Computed values

| Compound | Symmetry | Theory | Calculated energy gap [eV] |
|---|---|---|---|
| AgBaLuTe<sub>3</sub> | Cmcm | HSE06 | 1.40 |
| LaO<sub>2</sub>Rb | P6<sub>3</sub>/mmc | HSE06 | 4.96 |